Simulation summary

## Ca₂Pd₂Sb (Fdd2, orthorhombic)
r²SCAN results
net magnetic moment per formula unit: 0.00 μB

## Co₂ErZr (P4/mmm, tetragonal)
MS0 results
remark: another spin order may be lower
net magnetic moment per formula unit: 4.49 μB

## half-Heusler DyPtSb
GGA-PBEsol results
remark: other calculations of this phase find no net moment
net magnetic moment per formula unit: 4.90 μB

## Ga₂Gd (P6/mmm, hexagonal)
HSE12s results
remark: other calculations of this phase find no net moment
net magnetic moment per formula unit: 7.27 μB